{"compound": "Sb3S2", "space_group": "I4/mmm", "method": "optB88-vdW", "volume of the conventional unit cell [Å³]": 252.8, "number of formula units Z": 2}
{"compound": "ZnMgCs2F6", "space_group": "R-3m", "method": "r2SCAN", "volume of the conventional unit cell (hexagonal axes, 60 atoms) [Å³]": 951.6}
{"compound": "PdPtTe3Se", "space_group": "P3m1", "method": "LDA", "volume of the conventional unit cell (6 atoms) [Å³]": 136.5}
{"compound": "Ge5SnSiC5", "space_group": "Pm", "method": "PBEsol", "volume of the conventional unit cell (12 atoms) [Å³]": 166.7}